{"compound": "tetragonal CdAuY4", "space_group": "P4/mmm", "method": "MACE-MPA-0 (machine-learned potential)", "Hill shear modulus [GPa]": 23.48, "E_Hill [GPa]": 61.26, "elastic stiffness constant C11 [GPa]": 78.66, "elastic stiffness constant C12 [GPa]": 30.00, "elastic stiffness constant C13 [GPa]": 45.22, "elastic stiffness constant C33 [GPa]": 74.11}
{"compound": "trigonal GaPbPt4Y2", "space_group": "P-3m1", "method": "PET-OMat-S (machine-learned potential)", "Hill shear modulus [GPa]": 32.27, "E_Hill [GPa]": 88.33, "elastic stiffness constant C11 [GPa]": 171.1, "elastic stiffness constant C12 [GPa]": 119.8, "elastic stiffness constant C13 [GPa]": 83.06, "elastic stiffness constant C33 [GPa]": 126.0}